AuSiP [R3m]
functional: HSE06+SOC
conductivity-to-relaxation-time ratio (undoped, a direction, 900 K): 0.0097 ×10¹⁸ per Ω m s
c-axis electrical conductivity per relaxation time σ/τ of the undoped material at 900 K: 0.011 ×10¹⁸ per Ω m s

Al3BP4 [P-43m]
functional: r2SCAN
crystallographic density D_x: 2.47 g/cm^3
energy above the convex hull of competing phases: 173 meV atom⁻¹
E_coh: 4.32 eV atom⁻¹

ordered Mg0.5Cd0.5GeP1.5As0.5 [P1], +3% [010] uniaxial strain
functional: r2SCAN
lowest q = 0 optical phonon frequency ν_opt (minus sign if imaginary): 74.64 1/cm
mean clamped-ion dielectric constant: 10.10
mean long-wavelength refractive index: 3.178

Cs3CaGe2Br9 [P-3m1]
functional: r2SCAN+rVV10
formation energy relative to the convex hull: 23 meV atom⁻¹
E_coh: 3.29 eV atom⁻¹
crystallographic density D_x: 4.19 g/cm^3

GaAsF6 [R-3], (0001) surface
functional: r2SCAN+rVV10
surface energy per unit area: 0.06 J m⁻²

Sc6Co2H (scandium cobalt hydride) [P21/c]
functional: r2SCAN
bulk modulus B: 79 GPa

ordered CaZr0.5Ti0.5SiO5 [P-1], Al at the Si position, at the allowed chemical potentials that minimize its formation energy
functional: r2SCAN with HSE06 band edges
E_form at the VBM (q = +2): 0.93 eV
E_form at the VBM (q = -1): 3.26 eV

Y5In2Si2 (yttrium indium silicide) [Cmce]
functional: r2SCAN
number of electrons in occupied 4d states per Y atom: 2.0
occupied Y 4d band center relative to the Fermi level: -1.80 eV
number of electrons in occupied 5s states per In atom: 1.2
occupied In 5s band center relative to the Fermi level: -5.54 eV
number of electrons in occupied 5p states per In atom: 2.3
occupied In 5p band center relative to the Fermi level: -1.52 eV

NdScO3 [Pnma]
functional: r2SCAN
static relative permittivity: 23.8
expt.: static permittivity 27 (perovskite, polycrystal)

Cs2ThF6 (cesium thorium fluoride) [Immm]
functional: r2SCAN
F rms displacement from equilibrium along a, ⟨u_a²⟩^(1/2), at 298 K: 0.144 Å
F rms displacement from equilibrium along b, ⟨u_b²⟩^(1/2), at 298 K: 0.140 Å
rms displacement of F along c at 298 K: 0.158 Å

Fe2PtAu intermetallic, (110)-oriented film, thickness ≈ 8 Å, Ag substituted for the outermost Au
functional: v2-sregTM
net spin moment: 1.61 μB/atom

Zr5GaCdIn [Ima2]
functional: r2SCAN
DOS within ~0.4 eV of E_F: 1.088 states/eV per atom
mixing energy relative to Zr5GaCd2 and Zr5GaIn2 in the I4/mcm structure: -1.055 meV atom⁻¹